compound & symmetry & theory & remark & result \\
\hline
AlB2N3 & Fmm2 & rev-vdW-DF2 & - & unit-cell volume (Z = 4) 259.7 Å³ \\
Mn3Pt12Cu & P4/mmm & GGA-PBEsol & - & unit-cell volume (Z = 1) 230.8 Å³; volume per atom 14.43 Å³ \\
Fe3Ge2Sb & P6/mmm & r²SCAN & - & unit-cell volume (6 atoms) 95.10 Å³ \\
covellite CuS & P63/mmc & LAK & - & unit-cell volume 214.0 Å³; number of formula units Z 6 \\
Si5GeP8 & Pm & PET-OMAD-S (machine-learned potential) & - & unit-cell volume 286.3 Å³; number of formula units Z 1; volume per atom 20.45 Å³ \\
Cs3At2Br & P-3m1 & r²SCAN+rVV10 & - & unit-cell volume 331.7 Å³; number of atoms in the cell 6; volume per atom 55.28 Å³ \\
Mg3Sb2 & Pn-3m & GGA-PBE & - & unit-cell volume (Z = 2) 297.0 Å³ \\
CrNbMo2C2 & P3m1 & GGA-PBEsol & - & unit-cell volume 71.95 Å³; number of formula units Z 1 \\
Ca2GdIn9 & I4/mmm & SevenNet-l3i5 (machine-learned potential) & - & unit-cell volume 1252 Å³; number of atoms in the cell 48; volume per atom 26.08 Å³ \\
HfZr2S3Se3 & P3m1 & MACE-MPA-0+D3(BJ) (machine-learned potential) & - & unit-cell volume (Z = 1) 208.1 Å³ \\
HgZnTe2 & P3m1 & PET-OMAD-S (machine-learned potential) & - & unit-cell volume (4 atoms) 124.9 Å³ \\
SrMnPt & Imma & SevenNet-0 (machine-learned potential) & not the ground state & unit-cell volume (Z = 4) 256.1 Å³ \\